{"compound": "rubidium copper vanadium sulfide RbCu2VS4", "space_group": "Ama2, orthorhombic", "system": "under +4.5% shear between [100] and [010]", "method": "HSE06", "remark": "doubtful: a label or description may not fit the structure that was computed", "d_max from Rb to its first coordination shell [Å]": 4.445}